At the PBEsol level, LiV4N5 in C2/m shows a formation energy of -1.17 eV/atom.
At the r²SCAN level, SrZn(CN₂)₂ in I-42d, tetragonal shows a formation energy of -0.57 eV/atom.
According to r²SCAN, Th₂SnTe in R-3m, rhombohedral has a formation energy of -0.95 eV/atom.
At the r²SCAN level, HfBe₂ in P6/mmm, hexagonal shows a formation energy of -0.20 eV/atom.
According to r²SCAN, ScB2C2 in Pbcn has a formation energy of -0.45 eV/atom.
At the HSE06 level, LiHgB₃O₆ in P2₁/c, monoclinic shows a formation energy of -2.10 eV/atom.
According to r²SCAN, LuMn₅Bi₆ in P-31m, trigonal has a formation energy of -0.13 eV/atom.
According to r²SCAN+rVV10, BiThTe in Cmcm, orthorhombic has a formation energy of -1.07 eV/atom.
At the MACE-MPA-0 (machine-learned potential) level, A15 V₃Si shows a formation energy of -0.46 eV/atom. When it is measured, the formation enthalpy is -150.62 kJ/mol, or -0.39028 eV/atom (298 K).
According to PBE, PbThCl₆ in F222, orthorhombic has a formation energy of -1.82 eV/atom.
At the r²SCAN level, Mn₂TlP₂ in I4/mmm, tetragonal shows a formation energy of -0.36 eV/atom.
At the r²SCAN+rVV10 level, BaF₆ in I4₁/amd, tetragonal shows a formation energy of -1.76 eV/atom.
At the r²SCAN+rVV10 level, KBF4 in P-3m1 shows a formation energy of -3.21 eV/atom. Experimentally, KBF4 (Pnma) has a formation enthalpy of -1882 kJ/mol (298 K).
According to r²SCAN+rVV10, TiPO₃F₃ in R3, rhombohedral has a formation energy of -3.06 eV/atom.
According to r²SCAN, As4Te3S3 in P21 has a formation energy of -0.09 eV/atom.
According to r²SCAN+rVV10, RbScBr₃ in P6₃/mmc, hexagonal has a formation energy of -1.88 eV/atom.
According to r²SCAN, YTh₃C₄ in Pm-3m, cubic has a formation energy of -0.37 eV/atom.
At the r²SCAN level, Rb₂Ti₆O₁₃ in C2/m, monoclinic shows a formation energy of -3.16 eV/atom.
According to r²SCAN+rVV10, NaTe in Cmcm, orthorhombic has a formation energy of -0.78 eV/atom. As measured, NaTe (phase not stated) has a formation enthalpy of -173.3 kJ/mol.
At the r²SCAN level, Li₂MgH₄ in Cmmm, orthorhombic shows a formation energy of -0.34 eV/atom.
At the r²SCAN level, Lu₃ScPb₂Te₂ in P3m1, trigonal shows a formation energy of -0.98 eV/atom.
At the r²SCAN level, Lu₂OsIr in Fm-3m, cubic shows a formation energy of -0.63 eV/atom.
According to r²SCAN, Mn₃Rh in Immm, orthorhombic has a formation energy of -0.32 eV/atom.
At the r²SCAN+rVV10 level, CmWO₃N in Cc, monoclinic shows a formation energy of -2.48 eV/atom.